First-principles data

crystal; space group; case; functional; result
Ni3Co4Ru intermetallic; P4/mmm, No. 123; -; PBEsol+DMFT; electronic heat capacity coefficient γ 105.44 mJ/(mol K²)
Co2RhPt3 intermetallic; Cmmm, No. 65; -; r²SCAN; "energy above hull 11 meV/atom; cohesive energy 5.43 eV/atom; states at Fermi level 0.67 per eV per atom; unenhanced Sommerfeld coefficient 9.48 mJ/(mol K²); density 16.12 g/cm³; formation energy with spin-orbit coupling -0.102 eV/atom"
Y3V4Ni2 intermetallic; Fddd, No. 70; double counting: fixed, bands: pbesol, kelvin: 600; PBEsol+DMFT at 600 K with a fixed double counting; "magnetic ions' share of the states at the poorer edge of the gap by DMFT, taken as 0 if there is no gap or a wide band sets it 0.00 %; electronic heat capacity coefficient by DMFT 40.5 mJ/(mol K²)"
SrPd6As4 (strontium palladium arsenide); P-6m2, No. 187; -; r²SCAN; "energy above hull 50 meV/atom; cohesive energy 3.99 eV/atom; states at Fermi level 0.53 per eV per atom; unenhanced Sommerfeld coefficient 13.9 mJ/(mol K²); density 8.96 g/cm³"